Task: estimate the r2SCAN result for monoclinic Au4Mn [C2/m].
Answer: distance to the convex hull 43 meV per atom, cohesive energy 3.54 eV/atom, total DOS at the Fermi energy 0.33 per eV per atom, bare electronic specific heat coefficient γ 3.85 mJ/(mol K²), theoretical density 16.17 g/cc and formation enthalpy with spin-orbit coupling -0.162 eV/atom
In the lab, Au4Mn (ordered tetragonal, I4/m) shows a density of 16.7 g/cm³.

Q: What does r2SCAN give for β-palladium monohydride (PdH)?
A: The distance to the convex hull is 51 meV per atom, the cohesive energy is 3.28 eV/atom, the total DOS at the Fermi energy is 0.22 per eV per atom, the bare electronic specific heat coefficient γ is 1.06 mJ/(mol K²) and the theoretical density is 10.34 g/cc.
As measured, it has a cohesive energy of 3.29 eV per atom.

Q: What does r2SCAN give for orthorhombic BiCoSb [Pmn21]?
A: The distance to the convex hull is 136 meV per atom, the cohesive energy is 3.11 eV/atom, the total DOS at the Fermi energy is 0.33 per eV per atom, the bare electronic specific heat coefficient γ is 2.34 mJ/(mol K²), the theoretical density is 10.04 g/cc and the formation enthalpy with spin-orbit coupling is 0.100 eV/atom.

Q: What does r²SCAN+rVV10 give for monoclinic La4S7Y [Cm]?
A: The distance to the convex hull is 38 meV per atom, the cohesive energy is 6.05 eV/atom, the total DOS at the Fermi energy is 0.14 per eV per atom, the bare electronic specific heat coefficient γ is 4.1 mJ/(mol K²) and the theoretical density is 4.66 g/cc.